Computed values

DFT-r2SCAN predicts that Li₂CaPaF₈ [I4̄] has an E above hull of 0.0 meV/atom, an atomization energy per atom of 5.42 eV atom⁻¹, a mass per unit volume of 4.81 g/cm3 and a formation enthalpy with spin-orbit coupling of -3.861 eV atom⁻¹.
r2SCAN+rVV10 predicts that ScIn₂Se₄ [R3̄m] (remark: metallic, and in good metals electrons carry most of the heat) has a B/G of 4.44, a v_l of 3.00 km s⁻¹, a transverse wave speed c_T of 1.25 km s⁻¹, a mean sound speed of 1.41 km s⁻¹, a Debye temp. of 139 K and a κ_L,min of 0.34 W/mK.